Calculated properties

Calculations on Sr2Mg15Ag2 in R-3m, No. 166 with r²SCAN yield a color coordinate L* of 91, an a* of 0.00, a colour coordinate b* of 0.00 and a CIELAB chroma of 0.00. Calculations on Sr2CaAl2Sb4 in C2/m, No. 12 with r²SCAN+rVV10 yield a color coordinate L* of 69, an a* of 1, a colour coordinate b* of -3 and a CIELAB chroma of 3. With r²SCAN, we obtain for W4Mo3Cr in P4/mmm, No. 123 a color coordinate L* of 79, an a* of 0.00, a colour coordinate b* of -2 and a CIELAB chroma of 2. With r²SCAN, we obtain for Hf5In3B in P63/mcm, No. 193 a color coordinate L* of 76, an a* of 1, a colour coordinate b* of 1 and a CIELAB chroma of 1. Calculations on Sc2BiSe in R3m, No. 160 with r²SCAN yield a color coordinate L* of 73, an a* of 0.00, a colour coordinate b* of 4 and a CIELAB chroma of 4. With r²SCAN, we obtain for MgHfZr2 in R-3m, No. 166 a color coordinate L* of 81, an a* of -3, a colour coordinate b* of 1 and a CIELAB chroma of 3. With r²SCAN+rVV10, we obtain for Pt3GaO8 in R-3m, No. 166 a color coordinate L* of 52, an a* of -1, a colour coordinate b* of -7 and a CIELAB chroma of 7. With r²SCAN, we obtain for Cu5Au6Ga in Immm, No. 71 a color coordinate L* of 86, an a* of 5, a colour coordinate b* of 17 and a CIELAB chroma of 17.